Computed values

According to r2SCAN, La2RhGe2 (No. 12) has an E_hull of 16 meV atom⁻¹, an E_coh per atom of 5.18 eV per atom, an electronic density of states at the Fermi level N(EF) of 0.65 per eV per atom, a γ_band of 7.70 mJ/(mol K²) and a ρ of 7.19 g cm⁻³.

According to r2SCAN, BaMg4Zn4 (P42/nmc) has an E_hull of 53 meV atom⁻¹, an E_coh per atom of 1.76 eV per atom, an electronic density of states at the Fermi level N(EF) of 0.48 per eV per atom, a γ_band of 10.08 mJ/(mol K²) and a ρ of 4.00 g cm⁻³.

At the r2SCAN level, PdPt2Zn (No. 11) shows an E_hull of 38 meV atom⁻¹, an E_coh per atom of 4.57 eV per atom, an electronic density of states at the Fermi level N(EF) of 0.74 per eV per atom, a γ_band of 7.00 mJ/(mol K²), a ρ of 15.84 g cm⁻³ and a ΔEf with SOC of -0.324 eV per atom.

According to r2SCAN, CuAu5Si (No. 123) has an E_hull of 33 meV atom⁻¹, an E_coh per atom of 3.67 eV per atom, an electronic density of states at the Fermi level N(EF) of 0.29 per eV per atom, a γ_band of 4.83 mJ/(mol K²), a ρ of 15.17 g cm⁻³ and a ΔEf with SOC of -0.010 eV per atom.

According to r2SCAN, La2Pt4Zn3Ge (P-4m2) has an E_hull of 40 meV atom⁻¹, an E_coh per atom of 4.80 eV per atom, an electronic density of states at the Fermi level N(EF) of 0.48 per eV per atom, a γ_band of 11.4 mJ/(mol K²), a ρ of 11.33 g cm⁻³ and a ΔEf with SOC of -0.883 eV per atom.

According to r2SCAN, Mg5MnRh6 (No. 65) has an E_hull of 0.0 meV atom⁻¹, an E_coh per atom of 4.18 eV per atom, an electronic density of states at the Fermi level N(EF) of 0.46 per eV per atom, a γ_band of 13.1 mJ/(mol K²) and a ρ of 7.56 g cm⁻³.

At the r2SCAN level, TiAgAl2 (P4/mmm) shows an E_hull of 53 meV atom⁻¹, an E_coh per atom of 3.98 eV per atom, an electronic density of states at the Fermi level N(EF) of 0.45 per eV per atom, a γ_band of 4.24 mJ/(mol K²) and a ρ of 5.46 g cm⁻³.

At the r2SCAN level, Zr3AuAl3Ge2 (P-62m) shows an E_hull of 92 meV atom⁻¹, an E_coh per atom of 4.97 eV per atom, an electronic density of states at the Fermi level N(EF) of 0.41 per eV per atom, a γ_band of 8.55 mJ/(mol K²), a ρ of 7.20 g cm⁻³ and a ΔEf with SOC of -0.645 eV per atom.

According to r2SCAN, Sr3In2Sn4 (No. 12) has an E_hull of 37 meV atom⁻¹, an E_coh per atom of 3.17 eV per atom, an electronic density of states at the Fermi level N(EF) of 0.14 per eV per atom, a γ_band of 2.97 mJ/(mol K²), a ρ of 5.61 g cm⁻³ and a ΔEf with SOC of -0.589 eV per atom.

At the r2SCAN level, ZrTi2SnC (No. 123) shows an E_hull of 97 meV atom⁻¹, an E_coh per atom of 5.85 eV per atom, an electronic density of states at the Fermi level N(EF) of 0.36 per eV per atom, a γ_band of 4.25 mJ/(mol K²), a ρ of 6.38 g cm⁻³ and a ΔEf with SOC of -0.662 eV per atom.

According to r2SCAN, GaZr4N3 (No. 194) has an E_hull of 33 meV atom⁻¹, an E_coh per atom of 6.61 eV per atom, an electronic density of states at the Fermi level N(EF) of 0.24 per eV per atom, a γ_band of 4.56 mJ/(mol K²) and a ρ of 7.03 g cm⁻³.

At the r2SCAN level, Au4Sn3Sb (No. 139) shows an E_hull of 37 meV atom⁻¹, an E_coh per atom of 3.32 eV per atom, an electronic density of states at the Fermi level N(EF) of 0.44 per eV per atom, a γ_band of 8.32 mJ/(mol K²), a ρ of 11.39 g cm⁻³ and a ΔEf with SOC of -0.068 eV per atom.

According to r2SCAN, CeNiZn2 (No. 63) has an E_hull of 0.0 meV atom⁻¹, an E_coh per atom of 3.29 eV per atom, an electronic density of states at the Fermi level N(EF) of 0.87 per eV per atom, a γ_band of 8.20 mJ/(mol K²) and a ρ of 7.88 g cm⁻³.

According to r2SCAN, Ni2RhPtSi2 (P4mm) has an E_hull of 0.0 meV atom⁻¹, an E_coh per atom of 5.66 eV per atom, an electronic density of states at the Fermi level N(EF) of 0.35 per eV per atom, a γ_band of 4.92 mJ/(mol K²), a ρ of 10.59 g cm⁻³ and a ΔEf with SOC of -0.687 eV per atom.

At the r2SCAN level, Pt2AgSn (No. 123) shows an E_hull of 100 meV atom⁻¹, an E_coh per atom of 4.62 eV per atom, an electronic density of states at the Fermi level N(EF) of 0.31 per eV per atom, a γ_band of 2.96 mJ/(mol K²), a ρ of 15.18 g cm⁻³ and a ΔEf with SOC of -0.213 eV per atom.

At the r2SCAN level, MoGaAl (No. 2) shows an E_hull of 105 meV atom⁻¹, an E_coh per atom of 4.19 eV per atom, an electronic density of states at the Fermi level N(EF) of 0.22 per eV per atom, a γ_band of 1.59 mJ/(mol K²) and a ρ of 7.02 g cm⁻³.

At the r2SCAN level, Yb2YSbO6 (No. 14) shows an E_hull of 202 meV atom⁻¹, an E_coh per atom of 5.67 eV per atom, an electronic density of states at the Fermi level N(EF) of 0.23 per eV per atom, a γ_band of 5.5 mJ/(mol K²), a ρ of 8.17 g cm⁻³ and a ΔEf with SOC of -2.884 eV per atom.

According to r2SCAN, Ti2MnFePt2Ga2 (No. 115) has an E_hull of 88 meV atom⁻¹, an E_coh per atom of 4.90 eV per atom, an electronic density of states at the Fermi level N(EF) of 0.60 per eV per atom, a γ_band of 11.44 mJ/(mol K²), a ρ of 10.58 g cm⁻³ and a ΔEf with SOC of -0.606 eV per atom.

According to r2SCAN, Au2HfGa (No. 139) has an E_hull of 97 meV atom⁻¹, an E_coh per atom of 4.41 eV per atom, an electronic density of states at the Fermi level N(EF) of 0.41 per eV per atom, a γ_band of 3.88 mJ/(mol K²), a ρ of 14.92 g cm⁻³ and a ΔEf with SOC of -0.416 eV per atom.

According to r2SCAN, MgNi9Sb2 (No. 123) has an E_hull of 59 meV atom⁻¹, an E_coh per atom of 4.15 eV per atom, an electronic density of states at the Fermi level N(EF) of 0.47 per eV per atom, a γ_band of 13.3 mJ/(mol K²), a ρ of 8.97 g cm⁻³ and a ΔEf with SOC of -0.091 eV per atom.

According to r2SCAN, Y3Mg3Ir2Zn (P-62m) has an E_hull of 26 meV atom⁻¹, an E_coh per atom of 4.25 eV per atom, an electronic density of states at the Fermi level N(EF) of 0.54 per eV per atom, a γ_band of 11.52 mJ/(mol K²), a ρ of 6.95 g cm⁻³ and a ΔEf with SOC of -0.544 eV per atom.

According to r2SCAN, Co2TiGa (No. 123) has an E_hull of 127 meV atom⁻¹, an E_coh per atom of 4.63 eV per atom, an electronic density of states at the Fermi level N(EF) of 0.27 per eV per atom, a γ_band of 2.56 mJ/(mol K²) and a ρ of 7.95 g cm⁻³.

According to r2SCAN, RhPd14Zn (No. 38) has an E_hull of 35 meV atom⁻¹, an E_coh per atom of 4.08 eV per atom, an electronic density of states at the Fermi level N(EF) of 1.08 per eV per atom, a γ_band of 40.6 mJ/(mol K²) and a ρ of 11.61 g cm⁻³.

At the r2SCAN level, Nd2B5 (No. 15) shows an E_hull of 0.0 meV atom⁻¹, an electronic density of states at the Fermi level N(EF) of 0.25 per eV per atom, a γ_band of 4.20 mJ/(mol K²), a ρ of 5.94 g cm⁻³ and a M_tot (excl. 4f) of 0.20 μB per formula unit.

At the r2SCAN level, PtAg2Au9 (No. 123) shows an E_hull of 9 meV atom⁻¹, an E_coh per atom of 3.55 eV per atom, an electronic density of states at the Fermi level N(EF) of 0.24 per eV per atom, a γ_band of 6.7 mJ/(mol K²), a ρ of 17.5 g cm⁻³ and a ΔEf with SOC of -0.030 eV per atom.

At the r2SCAN level, Y2Ni4AlSi3 (No. 115) shows an E_hull of 0.0 meV atom⁻¹, an E_coh per atom of 5.28 eV per atom, an electronic density of states at the Fermi level N(EF) of 0.54 per eV per atom, a γ_band of 12.8 mJ/(mol K²) and a ρ of 5.81 g cm⁻³.

At the r2SCAN level, Ta4ZnAlC2 (No. 187) shows an E_hull of 62 meV atom⁻¹, an E_coh per atom of 7.02 eV per atom, an electronic density of states at the Fermi level N(EF) of 0.37 per eV per atom, a γ_band of 6.96 mJ/(mol K²), a ρ of 12.21 g cm⁻³ and a ΔEf with SOC of -0.515 eV per atom.

According to r2SCAN, Mn3CrTe4 (No. 164) has an E_hull of 77 meV atom⁻¹, an E_coh per atom of 3.26 eV per atom, an electronic density of states at the Fermi level N(EF) of 0.51 per eV per atom, a γ_band of 9.60 mJ/(mol K²), a ρ of 6.28 g cm⁻³ and a ΔEf with SOC of -0.469 eV per atom.

At the r2SCAN level, Zr2TaZn (P4/mmm) shows an E_hull of 103 meV atom⁻¹, an E_coh per atom of 5.26 eV per atom, an electronic density of states at the Fermi level N(EF) of 1.01 per eV per atom, a γ_band of 9.52 mJ/(mol K²), a ρ of 9.14 g cm⁻³ and a ΔEf with SOC of -0.061 eV per atom.

At the r2SCAN level, Mg2VCo5B2 (No. 127) shows an E_hull of 107 meV atom⁻¹, an E_coh per atom of 4.55 eV per atom, an electronic density of states at the Fermi level N(EF) of 0.25 per eV per atom, a γ_band of 5.9 mJ/(mol K²) and a ρ of 6.57 g cm⁻³.

At the r2SCAN level, Sr3Pt3Sn (No. 63) shows an E_hull of 54 meV atom⁻¹, an E_coh per atom of 4.56 eV per atom, an electronic density of states at the Fermi level N(EF) of 0.59 per eV per atom, a γ_band of 9.73 mJ/(mol K²), a ρ of 8.84 g cm⁻³ and a ΔEf with SOC of -0.850 eV per atom.

At the r2SCAN level, TaMnFeSn (No. 216) shows an E_hull of 111 meV atom⁻¹, an E_coh per atom of 4.75 eV per atom, an electronic density of states at the Fermi level N(EF) of 0.37 per eV per atom, a γ_band of 3.52 mJ/(mol K²), a ρ of 11.19 g cm⁻³ and a ΔEf with SOC of 0.027 eV per atom.